First-principles data

## LiHSO4 (lithium hydrogen sulfate) [#14]
r²SCAN+rVV10 results
shear elastic modulus: 12.2 GPa
Young's modulus E: 31.4 GPa
ν: 0.29
D_calc: 2.28 g/cm3
bulk modulus: 21.5 GPa
universal elastic anisotropy index: 4.4
lab value: density = 2.123 g/cm³ (given as specific gravity)

## Rb3TeO3F3 [#146]
MS0 results
heat of formation: -2.07 eV atom⁻¹

## TlLaCl4 [#62]
r²SCAN+rVV10 results
electric field gradient Vzz at Tl: -4.14 ×10²¹ V/m²
asymmetry parameter of the electric field gradient at Tl: 0.59
electric field gradient Vzz at La: -3.42 ×10²¹ V/m²
asymmetry parameter of the electric field gradient at La: 0.49
La quadrupolar coupling constant CQ (absolute value): 17.1 MHz
highest nuclear quadrupole resonance frequency of lanthanum: 3.56 MHz

## Ba2LaTaO6 [#148], Y incorporated on the Ta sublattice (Y_Ta), site fraction 1/4
r2SCAN meta-GGA results
lattice parameter a: 6.195 Å
unit-cell parameter c: 14.92 Å
average bond length at the dopant site (6 nearest neighbors): 2.210 Å
relative change in mean atomic volume: 2.083 %

## I-42d MgGeAs2 (110)/I-42d AgInS2 (110) interface
r²SCAN+rVV10 results
remark: not checked against measurements
valence band offset Ev(film) − Ev(substrate): 0.41 eV
conduction band offset Ec(film) − Ec(substrate): 0.84 eV

## half-Heusler LuNiSb [#216]
r2SCAN meta-GGA results
remark: signs depend on the cell's orientation
ionic contribution to the Pockels coefficient r41: -0.69 pm/V

## WMo3Se8(0001) [#187], terminated by Se over Mo, Se, Se and W, from the bulk band edges
r²SCAN+rVV10 results
E_vac − E_VBM: 5.15 eV

## YCrBr6 [#5]
r²SCAN+U+rVV10 results
Y 4d orbital occupancy per atom: 1.7
Cr 3d orbital occupancy per atom: 4.5
Cr 3d-band center vs. VBM (occupied states): -2.12 eV
Br 4p orbital occupancy per atom: 5.3
Br 4p-band center vs. VBM (occupied states): -1.64 eV

## SrLa2TiO6 [#148], in the unit cell of CaLa2TiO6
PBEsol+U results
theoretical band-gap energy: 3.60 eV

## TlInSn2Br6 [#146]
r²SCAN+rVV10 results
volume per atom: 34.1 A^3/atom

## Ba2Ag2NiO2Se2 [#139]
r2SCAN meta-GGA results
antiferromagnetic transition temperature: 146 K
magnetic transition temperature (MFA): 397 K
ΘCW: -425 K
bandwidth of the spin-wave dispersion: 119 meV
maximum spin wave speed c_max: 47 km/s

## Rb3CoF6 (rubidium hexafluorocobaltate(III)) [#12]
r²SCAN+U and HSE06 results
max. polar LO freq.: 541 cm⁻¹

## NaScSiO4(010) [#62]
r2SCAN meta-GGA results
r2SCAN molecular adsorption energy of H2: -0.15 eV

## VWCN [#156]
DFT (PBEsol) results
remark: doubtful
phonon-limited basal-plane resistivity at room temperature: 22.41 μΩ cm
c-axis ρe-ph at room temperature: 22.12 μΩ cm
EPC constant λ: 0.120
electron mean free path at room temperature: 15.66 nm

## AlNbO4 (aluminium niobate) [#60], at a temperature of 600 K
r2SCAN meta-GGA results
a-axis lattice thermal conductivity: 4.0 W/(m K)
b-axis lattice thermal conductivity: 2.4 W/(m K)
κL,c: 4.1 W/(m K)

## SiSSe [#14], uniaxial strain ε = -1% along [001]
rev-vdW-DF2 results
volume per atom: 24.7 A^3/atom

## HfV2Al4 [I4/mmm]
r2SCAN meta-GGA results
compression modulus: 126 GPa

## Gd11Y5O24 [#5], at a temperature of 300 K
r2SCAN meta-GGA results
phonon frequency below which 50% of the heat is carried for a grain size of 100 nm: 64 cm⁻¹
phonon frequency below which 90% of the heat is carried for a grain size of 100 nm: 128 cm⁻¹

## CrMnFeGe [#216]
r2SCAN meta-GGA results
Cr 3d orbital occupancy per atom: 5.2
EF-referenced center of mass of the occupied Cr 3d partial DOS: -2.48 eV
Mn 3d orbital occupancy per atom: 5.7
EF-referenced center of mass of the occupied Mn 3d partial DOS: -2.65 eV
Fe 3d orbital occupancy per atom: 7.0
EF-referenced center of mass of the occupied Fe 3d partial DOS: -1.62 eV

## TaTe5 [#63]
r²SCAN+rVV10 results
volume per atom: 31.5 A^3/atom

## I-42m Cu2CdGeTe4 (110) with a R-3m LiPb (11-20) overlayer
r²SCAN+rVV10 results
remark: this method failed a lab check: work of separation
work of interfacial separation: 0.71 J/m²

## C2PCl9 [#166]
r²SCAN+rVV10 shifted to the HSE06 gap results
absorption threshold for vertical transitions at α = 1 μm⁻¹: 4.85 eV
theoretical onset energy in excess of the band gap Eg: 0.15 eV
absorption threshold for vertical transitions at α = 10 μm⁻¹: 5.39 eV
direct-transition absorption coefficient α(589 nm): 0.00 per μm
ideal PCE at 0.5 μm absorber thickness (direct transitions only): 0.0 %

## zinc-blende cadmium telluride, negative charge carriers (e⁻)
r²SCAN + spin-orbit coupling results
peak τ-scaled power factor σS²/τ at room temperature: 1.1 ×10¹⁰ W/(m K² s)
peak τ-scaled power factor σS²/τ at 600 K: 3.1 ×10¹⁰ W/(m K² s)
peak τ-scaled power factor σS²/τ at 900 K: 5.7 ×10¹⁰ W/(m K² s)

## CsTmZnTe3 [#63], Mg incorporated on the Tm sublattice (Mg_Tm), under the most favorable growth conditions for the defect
r²SCAN+rVV10 with HSE06 band edges results
remark: further charges may be stable
defect formation energy at mid-gap: -0.18 eV